First-principles data

Compound; Space group; Functional; Result; lab value
C18H28Br2O2; P-1; hybrid DFT (HSE06); "computed Eg^dir 4.36 eV; computed E_gap with SO coupling 4.29 eV"; -
NaAlSe2; I4/mcm; hybrid DFT (HSE06); computed Eg^dir 3.50 eV; -
BaMoO4; I41/amd; GW (G0W0@r²SCAN); "computed Eg^dir 6.67 eV; renormalisation factor Z at the valence-band maximum 0.76; Z_CBM 0.82; computed E_gap with SO coupling 6.62 eV; computed minimum vertical band gap in the presence of SOC 6.67 eV"; BaMoO4 (scheelite, I41/a): optical gap = 4.3 eV (powder, solid-state synthesis at 900 C, crystallite size 154 nm, UV-Vis absorption)
K3LuSi2O7; P63/mmc; hybrid DFT (HSE06); "computed Eg^dir 5.21 eV; computed E_gap with SO coupling 5.21 eV"; -
Ba2AgTaO6; Fm-3m; hybrid DFT (HSE06); "computed Eg^dir 1.77 eV; computed E_gap with SO coupling 1.66 eV"; -
Ga2ZrCl6; P21/c; hybrid DFT (HSE06); "computed Eg^dir 3.43 eV; computed E_gap with SO coupling 3.43 eV"; -
Se11S; C2; hybrid DFT (HSE06); computed Eg^dir 1.84 eV; -
ReP2O7; P21; hybrid DFT (HSE06); computed Eg^dir 3.45 eV; -